DFT results

Q: What does r2SCAN give for Cu$_2$Mg$_3$(AsO$_4$)$_3$ (space group C2/c)?
A: The shear modulus is 50.2 GPa, the Young's modulus is 132 GPa, the Poisson ratio is 0.31, the density is 4.32 g/cm³, the hydrostatic bulk modulus is 116 GPa and the universal anisotropy index is 1.2.

Q: What does HSE06 give for BaLaMoReO$_6$ (space group C2/m)?
A: The calculated band gap is 2.18 eV.

Task: estimate the r²SCAN+U result for Cu$_3$NiO$_6$ (space group Cmmm).
Answer: mean interband ε2 from 800 to 2500 nm 13

Q: What does r2SCAN give for NiTeS (space group Pmn2$_1$)?
A: The volume is 19.5 Å³ per atom.

Task: estimate the PBEsol+DMFT result for CoNiPt$_2$ (space group Pmmm) (ordered, space group Pmmm, 17% unlike pairs).
Answer: calculated band gap 0.00 eV

Task: estimate the r2SCAN result for TaNb2Ir (space group P42/mmc).
Answer: shear modulus 119 GPa, Young's modulus 307 GPa, Poisson ratio 0.29, density 13.6 g/cm³, hydrostatic bulk modulus 242 GPa and universal anisotropy index 0.50

Task: estimate the HSE06 result for a H interstitial defect complexed with the Ge vacancy in hexagonal GeO$_2$ (remark: v_Ge–H_i(-3) may not be converged; v_Ge–H_i can rearrange into a lower defect).
Answer: transition level above valence band (-1/-3) 4.16 eV and transition level below conduction band (-1/-3) 1.31 eV

Task: estimate the r²SCAN+U+rVV10 result for KCu$_2$TiCl$_8$ (space group P$\bar{1}$).
Answer: mean spins with what they induce (Cu) 0.50 μB

Q: What does HSE06 give for ZrTaTi2Ge2 (space group P4mm)?
A: The lowest optical phonon at the zone centre (negative if imaginary) is 106.7 cm⁻¹.

Q: What does Boltzmann equation in r²SCAN+U give for Cu$_2$NiO$_3$ (space group Pmmn)?
A: The share of the lattice thermal conductivity that is tunnelling between modes at 300 K by the Boltzmann equation in r2SCAN+U is 1.76 % and the mean width of the phonons, as a share of their frequency, at 300 K by the Boltzmann equation in r2SCAN+U is 1.50 %.

Task: estimate the r²SCAN with spin–orbit coupling result for CuMn$_4$O$_8$ (space group C2/m).
Answer: spin magnetisation 1.00 T

Task: estimate the r2SCAN result for Ru3Ge7 (space group Im-3m).
Answer: interband ε2 (0.5 eV) 58, interband ε2 (0.75 eV) 47, interband ε2 (1 eV) 41, interband ε2 (1.25 eV) 30, interband ε2 (1.5 eV) 14 and interband ε2 (2 eV) 11

Q: What does PBEsol give for Ca$_4$H$_6$BrCl (space group C2/m) (remark: doubtful: it relaxed to a cell whose proportions differ from the given one's by over 8%)?
A: The formation energy is -1.07 eV per atom.

Task: estimate the r²SCAN+rVV10 result for KCaHgCl5 (space group C2/c).
Answer: energy above hull 52 meV/atom, cohesive energy 3.22 eV/atom, density 3.20 g/cm³ and formation energy with spin-orbit coupling -1.913 eV/atom

Task: estimate the r2SCAN result for Be2GeO4 (space group R-3) (temperature: 300).
Answer: lattice thermal conductivity in its best direction at 300 K by the Boltzmann equation in r2SCAN 42.88 W/(m K), mean lattice thermal conductivity with one isotope of each element at 300 K by the Boltzmann equation in r2SCAN 34.45 W/(m K), share of the heat-carrying phonons' scattering that is by four-phonon collisions at 300 K by the Boltzmann equation in r2SCAN 3.0 %, free path beyond which half of the heat is carried at 300 K by the Boltzmann equation in r2SCAN 239.7 nm, lattice thermal conductivity along a at 300 K by the Boltzmann equation in r2SCAN 27.61 W/(m K) and lattice thermal conductivity along b at 300 K by the Boltzmann equation in r2SCAN 27.61 W/(m K)

Task: estimate the r2SCAN result for Ni$_7$Al (space group I4/mmm) (-0.75% biaxial strain parallel to (100)).
Answer: lowest optical phonon at the zone centre (negative if imaginary) 154.4 cm⁻¹